DFT results

Y2ZrIr2In3 in No. 38, Ir-193 Mossbauer data by DFT (r2SCAN) → δIS (Ir, rel. to Ir metal) 1.57 mm/s
Mn2FeO4 in No. 12 by r2SCAN+U → NN Fe–O separation 1.91 angstrom
MgCr2Pd8 in No. 12 by DFT (r2SCAN) → ΔHf -0.26 eV per atom
In4GaAsP4 in No. 44 by DFT (PBEsol) → lowest optical phonon frequency at Γ (imaginary shown as negative) 45.76 1/cm, directionally averaged lattice thermal conductivity κL at 300 K 20.45 W/m-K, κl,avg (300 K, no isotope scattering) 20.61 W/m-K
rhombohedral GeTe(11-20) on top of tetragonal Ba2ZrO4(001) by r2SCAN+rVV10 with HSE06 band edges → valence band offset ΔEv (positive if lower in Ba2ZrO4) 1.80 eV, conduction band offset ΔEc (positive if lower in Ba2ZrO4) -2.11 eV
Er2Rh3Si in R-3m, (01-12) surface, ending in half a plane of RhSi over Er by DFT (r2SCAN) → E_vac − EF 3.75 eV
BaMo6Se6 in No. 174 by DFT (r2SCAN) → number of 5p electrons per barium atom in filled states 6.0, EF-referenced center of mass of the occupied Ba 5p partial DOS -14.43 eV, number of 4d electrons per molybdenum atom in filled states 5.2, EF-referenced center of mass of the occupied Mo 4d partial DOS -3.19 eV, number of 4p electrons per selenium atom in filled states 4.6, EF-referenced center of mass of the occupied Se 4p partial DOS -3.97 eV
CsBa2At5 in No. 71 by r2SCAN+rVV10 → electric field gradient Vzz at Cs -2.62 ×10²¹ V/m², EFG asymmetry parameter η at the Cs site 0.45, magnitude of CQ(Cs) 0.217 MHz, position of the highest-frequency peak in the cesium NQR spectrum 0.046 MHz, electric field gradient Vzz at Ba -4.16 ×10²¹ V/m², EFG asymmetry parameter η at the Ba site 0.83
P4/mmm CoPt(100) on Ia-3 Dy2O3(110) by r2SCAN+rVV10 with HSE06 band edges (remark: this method failed a lab check: a barrier's change between two metals on one substrate; 4f levels left out) → n-SBH 1.82 eV, p-SBH 3.68 eV
SrYCuTe2Se in No. 63, n-type carriers by r2SCAN + spin-orbit coupling (remark: The undoped crystal's own electrons and holes change the coefficient by 10 μV/K or more up to 10¹⁸ per cm³ at 900 K, and the second set's often at heavier doping and lower temperature too. Those values hang on the gap, and on giving electrons and holes the same relaxation time. r2SCAN usually makes a gap too narrow. HSE06 gives these bands a gap of 1.10 eV) → Seebeck coefficient S at T = 900 K and doping concentration 1e+18 cm⁻³ -391 uV/K, Seebeck coefficient S at T = 900 K and doping concentration 1e+19 cm⁻³ -364 uV/K, Seebeck coefficient S at T = 900 K and doping concentration 1e+20 cm⁻³ -182 uV/K
TmCuTe2 in No. 156 by hybrid DFT (HSE06) → HSE06 lattice thermal conductivity in the a direction at 300 K from the phonon BTE 2.92 W/m-K, κ_lat along the b axis at 300 K from the phonon Boltzmann equation in HSE06 2.92 W/m-K, phonon thermal conductivity along c at 300 K from Boltzmann transport calculations with the HSE06 hybrid functional 2.33 W/m-K, phonon mean free path at 50% cumulative lattice thermal conductivity at 300 K (BTE, HSE06) 56.2 nm, isotopically pure mean κL at 300 K (HSE06, BTE) 2.74 W/m-K, fraction of the scattering of heat-carrying phonons arising from four-phonon (4ph) processes in an HSE06 Boltzmann transport calculation at 300 K 12.0 %
γ′-trinickel aluminide by DFT (r2SCAN) → magnetic moment 0.23 μB per atom; vs measured: saturation moment per atom = 0.0563 μB (magnetization measurement)